Within DFT (r2SCAN), AlZnNi<sub>4</sub>Hf<sub>2</sub> [No. 164] is found to have a unit cell volume of 112.9 Å³ and a number of formula units Z of 1.

Al<sub>3</sub>CdSr [No. 119] was studied in DFT (r2SCAN), where its unit cell volume equals 230.5 Å³ and its number of formula units Z equals 2.

CoSc<sub>4</sub> [No. 87] was studied in hybrid DFT (HSE06), where its unit cell volume (10 atoms) equals 209.1 Å³ and its volume per atom equals 20.91 Å³.

GaInS<sub>2</sub> [No. 46] was studied in DFT (PBEsol) (remark: doubtful: two programs disagree under PBEsol), where its unit cell volume equals 370.1 Å³ and its number of formula units Z equals 4.

Within OFR2, AlCu<sub>3</sub>Pt<sub>4</sub> [No. 139] is found to have a unit cell volume (16 atoms) of 215.4 Å³ and a volume per atom of 13.46 Å³.

Within vdW-DF2, A15 Cr3Ga [Pm-3n] is found to have a unit cell volume (Z = 2) of 102.4 Å³.

Within DFT (r2SCAN), PtIrCoFe [No. 123] is found to have a unit cell volume (Z = 2) of 106.6 Å³.

Within PET-MAD-S 1.6 (machine-learned potential), rutile WO<sub>2</sub> is found to have a unit cell volume (6 atoms) of 65.97 Å³.

SnGa<sub>3</sub>Pd<sub>2</sub>Sc<sub>6</sub> [No. 107] was studied in DFT (r2SCAN), where its unit cell volume (Z = 2) equals 460.0 Å³ and its volume per atom equals 19.16 Å³.

Within HISS, Ti<sub>2</sub>B [No. 12] is found to have a unit cell volume of 152.6 Å³, a number of formula units Z of 4 and a volume per atom of 12.72 Å³.

KSr7Ir4Ta4O24 [P-4] was studied in DFT (r2SCAN), where its unit cell volume equals 503.6 Å³ and its number of atoms in the cell equals 40.

Within DFT (r2SCAN), Sc3Mo4N8 [P63/mmc] is found to have a unit cell volume (30 atoms) of 320.1 Å³.

Pb<sub>2</sub>Cs<sub>2</sub>Se<sub>3</sub> [No. 199] was studied in r2SCAN+rVV10, where its unit cell volume equals 1272 Å³ and its number of atoms in the cell equals 28.

W<sub>3</sub>NbS<sub>3</sub>Se<sub>5</sub> [No. 6] was studied in GFN1-xTB (tight binding), where its unit cell volume (Z = 1) equals 213.6 Å³.

MgSiN<sub>2</sub> [No. 156] was studied in RPBE, where its unit cell volume (4 atoms) equals 45.64 Å³.

ZnCdMg<sub>2</sub>Se<sub>4</sub> [No. 82] was studied in DFT (r2SCAN), where its unit cell volume equals 415.2 Å³ and its number of atoms in the cell equals 16.

Within PBE+D3(BJ), Al<sub>2</sub>InP<sub>3</sub> [No. 156] is found to have a unit cell volume of 131.5 Å³ and a number of atoms in the cell of 6.

Within DFT-LDA, Zn<sub>6</sub>AuNi<sub>5</sub> [No. 47] is found to have a unit cell volume of 139.9 Å³, a number of atoms in the cell of 12 and a volume per atom of 11.66 Å³.

AlZnIrNi [No. 166] was studied in DFT (r2SCAN), where its unit cell volume (hexagonal axes) equals 305.0 Å³, its number of atoms in the cell equals 24 and its volume per atom equals 12.71 Å³.

Within GFN1-xTB (tight binding), SiGe [Iba2] is found to have a unit cell volume of 340.6 Å³, a number of atoms in the cell of 16 and a volume per atom of 21.29 Å³.

GaFeCo<sub>2</sub> [No. 225] was studied in PET-OMat (a learned potential that was trained on PBE), at its own relaxed structure and not DFT's, where its unit cell volume equals 187.2 Å³, its number of formula units Z equals 4 and its volume per atom equals 11.70 Å³.

AlGa<sub>2</sub>YN<sub>4</sub> [No. 119] was studied in PET-OMAD-S (machine-learned potential), where its unit cell volume equals 171.7 Å³ and its number of atoms in the cell equals 16.

Within MACE-MPA-0 (machine-learned potential), SnCdPbH<sub>2</sub> [No. 156] is found to have a unit cell volume of 99.53 Å³, a number of formula units Z of 1 and a volume per atom of 19.91 Å³.

Within DFT (r2SCAN), WMgO<sub>4</sub> [No. 60] is found to have a unit cell volume of 267.6 Å³ and a number of formula units Z of 4.